First-principles data

Task: estimate the HSE06 result for the neutral point defect Rh_W (site 3 of 3) in W3Rh5 in Amm2 (in the rhodium-rich limit, using a cell of 32 atoms) (remark: doubtful: it includes the strain energy of another functional's geometry).
Answer: formation energy -0.70 eV

Q: What does r²SCAN with HSE06 band edges give for Mn on Mg's site in CaMgGe2O6 in C2/c?
A: The emission width at 300 K (hole capture at charge 0) is 0.71 eV.